Computed values

When orthorhombic Sn₂Au₃Ni₃ (Amm2) is calculated with DFT-PBEsol, the unit cell volume (16 atoms) is 248.6 Å³ and the volume per atom is 15.54 Å³.